Simulation summary

MnNbRu₂ (space group Fm3̄m, No. 225)
functional: hybrid DFT (HSE06)
unit-cell volume: 236.2 Å³
number of formula units Z: 4
volume per atom: 14.76 Å³